Calculations on trigonal AuMg6Li2 (P-3m1, no. 164) with DFT-r2SCAN yield an energy above the hull (EAH) of 20 meV per atom, a cohesive energy of the solid of 2.09 eV per atom, a DOS(EF) of 0.29 per eV per atom, a Sommerfeld constant without mass enhancement of 6.21 mJ/(mol K²), a density of 3.37 g cm⁻³ and a formation energy per atom including spin-orbit coupling of -0.223 eV per atom.
Calculations on orthorhombic RuCoP (Pnma, no. 62) with DFT-r2SCAN yield an energy above the hull (EAH) of 0.0 meV per atom, a cohesive energy of the solid of 5.29 eV per atom, a DOS(EF) of 0.51 per eV per atom, a Sommerfeld constant without mass enhancement of 3.63 mJ/(mol K²) and a density of 9.11 g cm⁻³.
Calculations on cubic AlVTa6 (Pm-3, no. 200) with DFT-r2SCAN yield an energy above the hull (EAH) of 57 meV per atom, a cohesive energy of the solid of 7.09 eV per atom, a DOS(EF) of 0.93 per eV per atom, a Sommerfeld constant without mass enhancement of 17.52 mJ/(mol K²), a density of 13.98 g cm⁻³ and a formation energy per atom including spin-orbit coupling of -0.090 eV per atom.
With DFT-r2SCAN, we obtain for monoclinic Rh2Ni2Ti3 (C2/m, no. 12) an energy above the hull (EAH) of 84 meV per atom, a cohesive energy of the solid of 5.47 eV per atom, a DOS(EF) of 0.74 per eV per atom, a Sommerfeld constant without mass enhancement of 12.18 mJ/(mol K²) and a density of 8.11 g cm⁻³.